Crystal; Space group; Method; λ⟨ω²⟩ (r2SCAN, with any SOC correction) [meV²]; r2SCAN logarithmically averaged phonon energy ħω_log, with the spin-orbit coupling correction if any [meV]
intermetallic BaIn; #63; r2SCAN; 22; 7.9